Calculated properties

Crystal; Space group; Case; Functional; Remark; Result
AlSbO4 (aluminium antimonate); Cmmm; -; HSE06; -; "electronic contribution to the dielectric constant 3.58; RI 1.89; birefringence 0.134; electronic zero-frequency reflectivity R(0) 0.095; electronic polarizability volume 6.75 Å³ per formula unit"
RbBi5Te8; C2/m; Bi vacancy, site 4i at 0.2 0 0.85, in the growth that favours it most; r2SCAN+rVV10 with HSE06 band edges; further charges may be stable; midgap formation energy 0.74 eV
Mn2ZrSnO6; R3; at 300 K; r2SCAN+U; -; "cubic anharmonicity of the forces at classical thermal amplitudes as a percentage of the harmonic term 15; percent 4-phonon contribution to τ⁻¹ of heat-carrying phonons 8; tunnelling contribution as a percentage of thermal conductivity 6"
Ba2ScUS6; P21/c; -; r2SCAN+rVV10; -; absolute local spin moment on U including SOC 1.05 Bohr magnetons